[B1WC] BaMgIn₂ [Fm3̄m]: cell volume = 458.5 Å³, number of formula units Z = 4
[rev-vdW-DF2] BiVSe₄ [C2/m]: cell volume = 289.2 Å³, number of atoms in the cell = 12
[MACE-MPA-0 (machine-learned potential)] CuFeV2O7 [C2]: cell volume (Z = 2) = 279.6 Å³
[PBE] InH₂Cl [P6/mmm]: cell volume (Z = 1) = 62.33 Å³
[EAM (force field)] Pd₆Co [C2/m]: cell volume (14 atoms) = 199.9 Å³
[WC] SrYAl₄ [I4̄m2]: cell volume = 290.4 Å³, number of formula units Z = 2
[rigid-ion Morse (force field)] theta-Al2O3 [C2/m]: cell volume (Z = 4) = 178.7 Å³
[PET-OMat-S (machine-learned potential)] BaPd₂AsSb [Fmmm]: cell volume = 940.0 Å³, number of formula units Z = 8
[PET-OMAD-S+D3(BJ) (machine-learned potential)] Se (selenium) [R3̄] (remark: doubtful: it relaxed to a cell whose proportions differ from the given one's by over 8%): cell volume (hexagonal axes, 18 atoms) = 405.6 Å³
[r2SCAN] Rb₂LiYF₆ [Fm3̄m]: cell volume (Z = 4) = 620.0 Å³
[LAK] defect chalcopyrite cadmium indium telluride: cell volume = 541.9 Å³, number of atoms in the cell = 14
[revPBE+D3] half-Heusler TiNiSb: cell volume = 198.7 Å³, number of formula units Z = 4, volume per atom = 16.56 Å³
[r2SCAN] ReMnB₂ [Pmc2₁]: cell volume = 74.96 Å³, number of atoms in the cell = 8
[SCAN+rVV10] SrTiNiAs₂ [I4̄m2]: cell volume (Z = 2) = 198.9 Å³
[PBEsol+SOC] TlGa2Al3As6 [P3m1]: cell volume (12 atoms) = 286.3 Å³
[r2SCAN] Na₃Cl₂Br [P6̄m2]: cell volume (6 atoms) = 140.3 Å³
[PET-OMat-S (machine-learned potential)] TiSiC₂ [P3m1]: cell volume (4 atoms) = 47.49 Å³
[r2SCAN+U] Cu₅V₂O₁₀ [P1̄]: cell volume (17 atoms) = 197.2 Å³
[PBEsol] Pb₂CdSnTe₄ [I4/mmm]: cell volume (32 atoms) = 1000 Å³
[PBE] ordered PbSe₀.₅Te₀.₅ [R3̄m]: cell volume (hexagonal axes, 12 atoms) = 389.3 Å³, volume per atom = 32.44 Å³
[PBEsol] PbSO [P2₁3]: cell volume (Z = 4) = 212.3 Å³
[SevenNet-l3i5+D3(BJ) (machine-learned potential)] YInAl₂O₆ [Imm2]: cell volume (Z = 2) = 203.2 Å³
[PBE] CaFeCoAs₂ [I4̄m2]: cell volume (Z = 2) = 169.0 Å³
[PBEsol0] ZrAuAl [F4̄3m]: cell volume (12 atoms) = 242.1 Å³